Task: estimate the DFT-r2SCAN result for NiAs-type beryllium telluride.
Answer: volume of the conventional unit cell 77.64 Å³ and number of atoms in the cell 4